First-principles data

Mg₂ScCrO₆ in C2/m by DFT (r2SCAN) (remark: another spin order may be lower) -> total magnetic moment per formula unit 1.0 μB
La3FeO6 in Cmc21 by LC-ωPBE -> total magnetic moment per formula unit 5.0 μB
tetragonal Mo₅Si₃ in I4/mcm by r2SCAN-L -> total magnetic moment per formula unit 0.00 μB
Cs3Co2Fe2O8 in P-4 by r2SCAN+rVV10 -> total magnetic moment per formula unit 1.00 μB
InFe₃Ir₄O₁₄ in R-3m by hybrid DFT (HSE06) (remark: not the ground state; doubtful) -> total magnetic moment per formula unit 11.0 μB
MgHfTaN3 in R3m by DFT (r2SCAN) -> total magnetic moment per formula unit 0.00 μB
Tl₅Ag₄Te₄ in C2/m by r2SCAN+rVV10 -> total magnetic moment per formula unit 0.00 μB
GeAsSe in R-3m by r2SCAN+rVV10 -> total magnetic moment per formula unit 0.00 μB
PtTe₂ in P-3m1 by r2SCAN+rVV10 -> total magnetic moment per formula unit 0.00 μB
MoCoRh₂ in Cmcm by DFT (r2SCAN) -> total magnetic moment per formula unit 0.00 μB
VCrNiAl₇ in I4/mmm by DFT (r2SCAN) -> total magnetic moment per formula unit 0.00 μB
Sn₄Se₃S₅ in R3m by DFT (r2SCAN) -> total magnetic moment per formula unit 0.00 μB
K₂CdO₂ in Pbcn by DFT (r2SCAN) -> total magnetic moment per formula unit 0.00 μB
NiBF5 in P4/n by PBE+U -> total magnetic moment per formula unit 0.00 μB
LaCeTiAlO₆ in R3 by HISS (remark: another spin order may be lower) -> total magnetic moment per formula unit 2.0 μB
SrCo2CuO4 in P4/mmm by DFT (r2SCAN) (remark: another spin order may be lower) -> total magnetic moment per formula unit 6.46 μB
Hg₂CdZnSeS₃ in Cm by DFT (r2SCAN) -> total magnetic moment per formula unit 0.00 μB
Li₂HfTeO₆ in R3 by DFT (r2SCAN) -> total magnetic moment per formula unit 0.00 μB
TiVO4 in Cmmm by DFT (PBE) -> total magnetic moment per formula unit 1.00 μB
NiGa in P213 by DFT (r2SCAN) -> total magnetic moment per formula unit 0.00 μB
NbVS₄ in Pmmn by r2SCAN+rVV10 (remark: the magnetic order is undecided) -> total magnetic moment per formula unit 0.00 μB
FeCo₃ in Pm-3m by v2-sregTM -> total magnetic moment per formula unit 7.57 μB
Cr₂SnGeO₈ in C2/m by r2SCAN+U -> total magnetic moment per formula unit 4.00 μB
YBrF2 in R-3m by DFT (r2SCAN) -> total magnetic moment per formula unit 0.00 μB
NaBaMgGaSe4 in I-4 by DFT (r2SCAN) -> total magnetic moment per formula unit 0.00 μB
LiCuSb2S4 in P21/m by r2SCAN+rVV10 -> total magnetic moment per formula unit 0.00 μB
Cs₂LuF₅ in Cmcm by DFT (r2SCAN) -> total magnetic moment per formula unit 0.00 μB
MnRuH₂ in R-3m by DFT (r2SCAN) -> total magnetic moment per formula unit 0.00 μB
LaPdAs in P6₃/mmc by DFT (r2SCAN) -> total magnetic moment per formula unit 0.00 μB
MnPdNi₆ in P-6m2 by DFT (r2SCAN) (remark: another spin order may be lower) -> total magnetic moment per formula unit 8.46 μB
LaIr₃Ga₂ in Cmmm by DFT (r2SCAN) -> total magnetic moment per formula unit 0.00 μB
Mg₂FeH₆ in Fm-3m by DFT (r2SCAN) -> total magnetic moment per formula unit 0.00 μB